Computed values

FeCuO3 (R-3), start: r²SCAN / G₀W₀@r²SCAN / energy separation between spin-up and spin-down conduction band edges from one-shot GW on r2SCAN 0.68 eV / valence band edge spin splitting (G0W0 on r2SCAN) 0.55 eV
Ni2SrO4 (P-1), start: r²SCAN / G₀W₀@r²SCAN / energy separation between spin-up and spin-down conduction band edges from one-shot GW on r2SCAN 0.00 eV / valence band edge spin splitting (G0W0 on r2SCAN) 0.00 eV